Within RPBE, the (110) surface of Hf3Ru4Bi [Im-3m] (remark: on the HfRu side of (110), next to Hf and Ru) is found to have an activation barrier Ea for dissociating gaseous N2 on the surface, calculated with the RPBE functional of 0.11 eV, a RPBE activation energy for N2* dissociation of 1.01 eV, an ETS for N2 dissociation in RPBE of 0.11 eV and an E_ads(dissociated N2, adjacent fragments, RPBE) of -1.56 eV.
Within the study of a defect (r2SCAN+rVV10, against HSE06's band edges), a Ga interstitial defect in In8SbAs7 [F-43m, no. 216] is found to have a ΔEf of the defect at midgap under optimal growth conditions for its formation of 1.42 eV and an energy to form the interstitial from its elemental reservoir at a mid-gap Fermi level of 1.26 eV.